Computed values

Crystal & Symmetry & Functional & Average nearest-neighbor distance at the 6-coordinate Sb site [angstrom] \\
\hline
Na2SbInTe4 & P2/m & r²SCAN & 3.075 \\